We ran r2SCAN on V₄N₅ (I4/m, #87) and found that its volume of the conventional unit cell (18 atoms) is 162.6 Å³.